DFT results

cadmium platinum oxide Cd2PtO4 (Pbam) | r²SCAN | unit cell volume (Z = 2): 171.5 Å³
silver copper indium selenide AgCuIn2Se4 (Ama2) | GGA-PBE | unit cell volume: 873.8 Å³ | number of atoms in the cell: 32 | volume per atom: 27.31 Å³